DFT results

Formula & Symmetry & System & Theory & Remark & Result \\
\hline
cubic SiC2N4 & No. 224 & - & DD-PBE0 & - & median of the energy distribution of optical transitions 9.794 eV \\
Cd3Hg3S4Se2 & P1 & 2 + 2 superlattice & r2SCAN meta-GGA & - & median of the energy distribution of optical transitions 3.854 eV \\
rhombohedral Zn2Be2NaP3 & No. 160 & R3m configuration, 67% heteroatomic pairs & PBE0-1/3 & - & median of the energy distribution of optical transitions 6.552 eV \\
trigonal SrSbAsO6 & No. 162 & - & r2SCAN meta-GGA & - & median of the energy distribution of optical transitions 10.44 eV; configurational energy (P312 ordering taken as zero) 29.36 meV per atom \\
RbIO3 & Pmn21 & - & DFT (PBEsol) & doubtful & median of the energy distribution of optical transitions 6.544 eV \\
monoclinic Sn3MgPb2S6 & No. 12 & - & DFT (PBEsol) & - & median of the energy distribution of optical transitions 2.585 eV \\
trigonal Bi2SrO6 & No. 162 & [11-20] axis strained by +3%, remaining dimensions unchanged & MS1 & - & median of the energy distribution of optical transitions 6.681 eV; ΔE vs. the undeformed cell 6.715 meV per atom; σ (uniaxial, tension positive) 4.750 GPa \\
tetragonal Al2SbP & No. 122 & under 0.5 GPa & r2SCAN meta-GGA & - & median of the energy distribution of optical transitions 4.506 eV \\